When Y5In2Bi2 [Cmce] is calculated with r²SCAN+rVV10, the magnetisation is 0.042 T and the spin polarisation at Fermi level is 70 %. We ran r2SCAN on MgSO3 [P21/c] and found that its energy above hull is 91 meV/atom, its cohesive energy is 4.64 eV/atom and its density is 2.78 g/cm³. We ran r²SCAN+rVV10 with HSE06 band edges on Cd vacancy in CdZn3Te4 [P-43m] and found that its transition level above valence band (-1/-2) is 0.63 eV and its transition level below conduction band (-1/-2) is 1.41 eV. We ran r2SCAN on Ti₄RhC₂S [P6̄m2, no. 187] and found that its absorption of a small sphere in water (400 to 700 nm) is 13 μm²/μm³ and its absorption of a small sphere in water (700 to 1350 nm) is 5.7 μm²/μm³.